Simulation summary

Compound	Space group	Functional	Unit-cell volume [Å³]	Number of formula units Z
B5Be6CsNa2O15	C2	r²SCAN	647.3	2